DFT results

GaAlSe3 in R3c by PBEsol => volume of the conventional unit cell (hexagonal axes) 623.7 Å³, number of atoms in the cell 30
bromine monochloride in P-1 by r²SCAN+rVV10 => cell volume 578.8 Å³, number of formula units Z 10
Li$_{6}$YLuSb$_{4}$ in C2/m by PBEsol => unit cell volume (Z = 2) 486.2 Å³
Ti$_{2}$Nb$_{2}$Ir in I4/mmm by r2SCAN => conventional cell volume 162.9 Å³, number of formula units Z 2, volume per atom 16.29 Å³
wurtzite mercury telluride in P6$_{3}$mc by PET-MAD-S 1.6+D3(BJ) (machine-learned potential) => conventional cell volume (4 atoms) 139.7 Å³, volume per atom 34.93 Å³
SrCa2Te2Se in C2/m by HSE06 => volume of the conventional unit cell (Z = 4) 766.1 Å³
WIr$_{5}$ in Cmmm by PBEsol => unit-cell volume (12 atoms) 171.2 Å³
NbCoB in Pmmn by r2SCAN => cell volume V 328.8 Å³, number of formula units Z 10
Hg2Tl6Te3 in P-1 by r²SCAN+rVV10 => unit cell volume 358.7 Å³, number of atoms in the cell 11, volume per atom 32.61 Å³
K$_{2}$VBr$_{4}$Cl$_{2}$ in C2/m by r²SCAN+U+rVV10 => conventional cell volume 501.7 Å³, number of formula units Z 2, volume per atom 27.87 Å³
C$_{10}$H$_{8}$Cl$_{2}$CuI$_{2}$N$_{2}$ in P-1 by r²SCAN+D3(BJ) => unit cell volume 334.7 Å³, number of atoms in the cell 25
ZrTi$_{2}$AgIn$_{2}$ in I4/mmm by r²SCAN+SOC => unit cell volume 461.4 Å³, number of formula units Z 4
MgZn2O3 in P31m by HSE06 => unit cell volume 142.8 Å³, number of atoms in the cell 12, volume per atom 11.90 Å³
WHfS4 in Cmm2 by r²SCAN+D3(BJ) => cell volume V 240.0 Å³, number of formula units Z 2
RuAs in P63/mmc by r2SCAN => cell volume 63.40 Å³, number of formula units Z 2
BiScO3 in R3c by PBE => cell volume (hexagonal axes) 423.0 Å³, number of formula units Z 6
C8H16CuF6N4O4 in C2/c by r²SCAN+rVV10 => volume of the conventional unit cell (Z = 4) 1328 Å³
La$_{2}$NiAlO$_{6}$ in P4/mmm by MACE-MPA-0 (machine-learned potential) => unit-cell volume (Z = 1) 113.8 Å³
W$_{2}$SiP in P4mm by r2SCAN => cell volume V (4 atoms) 55.54 Å³
RuZn3H in Imma by r2SCAN => volume of the unit cell (Z = 4) 228.8 Å³, volume per atom 11.44 Å³
LiSr2InSb2 in Pmn21 by PET-MAD-S 1.6 (machine-learned potential) => unit cell volume (12 atoms) 371.2 Å³
CrPt5 in Pm by PET-OMat-S (machine-learned potential) => conventional cell volume 91.65 Å³, number of formula units Z 1, volume per atom 15.27 Å³
Pt$_{3}$In$_{5}$Al in P3m1 by MACE-MPA-0 (machine-learned potential) => unit cell volume (9 atoms) 197.0 Å³, volume per atom 21.89 Å³
AuGe$_{4}$ in P3$_{1}$21 by SevenNet-0 (machine-learned potential) (remark: doubtful: it relaxed to a cell whose proportions differ from the given one's by over 8%) => unit-cell volume (Z = 3) 305.9 Å³, volume per atom 20.39 Å³
TaCuGe in Pnma by r2SCAN => unit-cell volume 174.8 Å³, number of formula units Z 4
Pr$_{6}$Fe$_{13}$As in I4/mcm by r2SCAN => unit cell volume 1527 Å³, number of formula units Z 4
PbFe$_{2}$Si$_{2}$O$_{8}$ in P-3 by r²SCAN+U => unit cell volume (13 atoms) 191.8 Å³
CsK3Au2Bi2 in Pm by r2SCAN => volume of the conventional unit cell 303.4 Å³, number of atoms in the cell 8
LiC$_{2}$O$_{2}$ in C2/m by MACE-MPA-0 (machine-learned potential) => volume of the unit cell (Z = 4) 234.8 Å³, volume per atom 11.74 Å³
Y$_{3}$Ni$_{2}$Sn$_{3}$ in Cmcm by r2SCAN => cell volume V (32 atoms) 706.9 Å³
BaPtZnGe$_{2}$ in I-4m2 by optPBE-vdW => unit cell volume 222.8 Å³, number of formula units Z 2
GdBiSe$_{3}$ in R3m by r²SCAN+rVV10 => unit-cell volume (hexagonal axes) 434.4 Å³, number of formula units Z 3, volume per atom 28.96 Å³